- Cr2B3 (space group Cmcm): r2SCAN meta-GGA net spin moment 0.00 Bohr magnetons per atom
- BaMg2Ge2 (space group I4/mmm), (103) face, Mg termination above Ge: r2SCAN meta-GGA Δz of surface Mg (positive away from the slab center) -0.20 Å
- Sr3Ga3Al2 (space group Pnma): r2SCAN meta-GGA ΔEf -0.44 eV atom⁻¹
- HfTaPt6 (space group P63/mmc): r2SCAN meta-GGA K0 268 GPa
- Sr2GdBiO6 (space group P21/c): Meep, on r2SCAN with the gap of HSE06 polarization contrast ratio of the wire grid at a wavelength of 248 nm 12.1 dB, TM transmittance of the wire grid at 248 nm 56 %
- C40H28CuN2O6 (space group P-1): r2SCAN+rVV10 shifted to the HSE06 gap static refractive index n(0) 1.93, high-frequency dielectric constant 3.74, real refractive index (589 nm) 2.12, zero-frequency electronic birefringence Δn(0) 0.571, birefringence at 589 nm 0.892, direct absorption edge (α = 1 μm⁻¹) 2.48 eV
- low-temperature GeS2 (space group Fdd2): r2SCAN and r2SCAN+rVV10 total (electronic + ionic) dielectric constant 7.0
- Au2SbSe3 (space group P-3m1): r2SCAN+rVV10 mass density 9.68 g/cm3, energy relative to competing phases 247 meV per atom, cohesive energy per atom 3.01 eV atom⁻¹, electronic density of states at the Fermi level N(EF) 0.52 per eV per atom